{"compound": "PbTe2", "space_group": "Pa-3", "method": "PET-OMAD-S (machine-learned potential)", "cell volume [Å³]": 444.2, "number of formula units Z": 4, "volume per atom [Å³]": 37.02}
{"compound": "ScPt6Zn", "space_group": "P4/mmm", "method": "r²SCAN", "cell volume [Å³]": 121.9, "number of atoms in the cell": 8}
{"compound": "ordered Zr0.5Ti0.5O2", "space_group": "P-42_1m", "method": "rigid-ion Morse (force field)", "cell volume (12 atoms) [Å³]": 139.4}
{"compound": "Be2SiC2", "space_group": "P4_2/nmc", "method": "r²SCAN", "cell volume (Z = 2) [Å³]": 82.20}
{"compound": "AlCuIr2", "space_group": "Fm-3m", "method": "GGA-PBEsol", "cell volume (Z = 4) [Å³]": 208.9}
{"compound": "Cu2BeZn", "space_group": "Fm-3m", "method": "r²SCAN", "cell volume [Å³]": 178.2, "number of atoms in the cell": 16}
{"compound": "SnTi4Te8", "space_group": "F-43m", "method": "SevenNet-l3i5 (machine-learned potential)", "cell volume (Z = 4) [Å³]": 1529, "volume per atom [Å³]": 29.41}
{"compound": "β-diniobium nitride", "method": "PET-MAD-S 1.6 (machine-learned potential)", "cell volume [Å³]": 121.8, "number of atoms in the cell": 9, "volume per atom [Å³]": 13.53}